Calculated properties

| compound | symmetry | functional | electronic mean free path ℓ at T = 300 K [nm] |
|---|---|---|---|
| intermetallic Rh₃Sn₂Bi | P6̄2m | phonons alone in PBEsol, at 300 K | 12.7 |
| Zr5Ge2Te4 | R-3m | phonons alone in PBEsol, at 300 K | 3.7 |